compound & symmetry & functional & remark & result \\
\hline
Ru$_2$Ge$_3$ & I4/mmm, no. 139 & DFT-LDA & another spin order may be lower & total magnetic moment per formula unit 0.60 μ_B \\
SnFeAg$_2$SeS$_3$ & Pmn2$_1$, no. 31 & TM & not the ground state & magnetic moment 4.00 μB/formula unit \\
monoclinic beta-lithium iron dioxide & - & r2SCAN meta-GGA & - & total spin moment per formula unit 0.00 μB \\
YCrNi4 & F-43m & rMS-RPBEl & another spin order may be lower & magnetic moment per formula unit 5.60 μB \\
Ni$_5$PtMn$_2$ & P4/mmm, no. 123 & DFT (PBEsol) & another spin order may be lower & magnetic moment per formula unit 9.25 μB \\
Sb$_2$Cr$_4$O$_{11}$ & C2/m, no. 12 & r2SCAN meta-GGA & another spin order may be lower & total spin moment 8.01 μB per formula unit \\
LiYB4 & Cmmm & DFT (PBE) & - & M$_{tot}$ 0.00 μB per formula unit \\
Cu$_3$Pd$_2$La$_3$ & Cmcm, no. 63 & r2SCAN meta-GGA & - & magnetic moment per formula unit 0.00 μB \\
Sn$_2$ZnCdAs$_4$ & I$\bar{4}$, no. 82 & r²SCAN+rVV10 & - & magnetic moment 0.00 μB per formula unit \\
Au$_4$Ho & I4/m, no. 87 & DFT (PBE) & 4f moments left out & net magnetic moment 0.00 μB per formula unit \\
Tm$_2$Si$_9$B$_{36}$C & Cm, no. 8 & r2SCAN meta-GGA & 4f moments left out & net moment per formula unit 0.00 μB \\
Hg$_3$Li$_8$S$_6$ & C2, no. 5 & r²SCAN+rVV10 & - & total spin moment 0.00 μB per formula unit \\
Pb$_3$S$_2$F$_2$ & R$\bar{3}$m, no. 166 & r²SCAN+rVV10 & - & magnetic moment per formula unit 0.00 μB \\
Al$_5$Ni$_2$Zr & I4/mmm, no. 139 & r²SCAN+rVV10 & - & magnetic moment 0.00 μB per formula unit \\
Fe3Co & C2/m & r2SCAN meta-GGA & - & total spin moment 9.8 μB per formula unit \\
Sr3Be3W2O12 & Ia-3d & r2SCAN meta-GGA & - & magnetic moment 0.00 μB per formula unit \\